First-principles data

Crystal	Symmetry	Functional	Result
Ag1 Lu1 Sn1	P6_3mc, No. 186	r²SCAN	unit cell volume 136.7 Å³; number of atoms in the cell 6
Na2 O3 S1	P-3, No. 147	r²SCAN	volume of the unit cell 155.6 Å³; number of formula units Z 2; volume per atom 12.97 Å³
Ba1 Bi1 P1 Zn2	F222, No. 22	HSEsol	volume of the conventional unit cell 474.6 Å³; number of formula units Z 4
Ca1 Rh1 Zn2	Cmcm, No. 63	r²SCAN	cell volume V 300.5 Å³; number of atoms in the cell 16